Simulation summary

Crystal & Space group & Method & Result \\
\hline
Cl8 Mn1 Rb3 Tl3 & R-3m, no. 166 & r2SCAN+U+rVV10 & energy above the convex hull 54 meV/atom; mass density 3.91 g/cc; E$_{form}$ (SOC) -1.616 eV atom⁻¹ \\
Ge4 Hf1 Sc1 & Amm2, no. 38 & r2SCAN & imaginary part of the interband dielectric function at 3 eV 19; imaginary part of the interband dielectric function at 5 eV 13 \\